Compound	Space group	Theory	Result
LaYSe<sub>2</sub>	R3m, #160	r2SCAN+rVV10	worst-axis ρ<sub>0λ</sub> 68.1 ×10⁻¹⁶ Ω m²
Cu<sub>5</sub>InSe<sub>4</sub>	P3m1, #156	r2SCAN+rVV10	atomic volume 19.6 A^3/atom